DFT results

compound & symmetry & functional & E(VB) − E(VB−1) [eV] \\
\hline
Li$_2$Tl$_2$ThS$_4$ & C2/m & DFT-r2SCAN & 0.40 \\
Ba$_9$Y$_2$Si$_6$O$_{24}$ & R-3 & DFT-r2SCAN & 0.00 \\
Pr$_2$O$_2$BrCl & P4mm & DFT-r2SCAN & 0.00 \\
barium lanthanum indate & P2$_1$/c & DFT-r2SCAN & 0.00 \\
NaPb$_2$YBr$_8$ & P2/m & r2SCAN+rVV10 & 0.04 \\
Ag$_2$BeCl$_4$ & I-42m & r2SCAN+rVV10 & 0.14 \\
RbY$_2$AgS$_4$ & Cmcm & r2SCAN+rVV10 & 0.13 \\
Na$_4$Sn$_4$(C$_2$O$_4$)$_3$F$_6$ & P-1 & DFT-r2SCAN & 0.40 \\